Simulation summary

## Pt$_2$IrSe$_4$ (R$\bar{3}$m, rhombohedral)
r2SCAN, from the Fermi surface results
mean plasma frequency in r2SCAN: 4.58 eV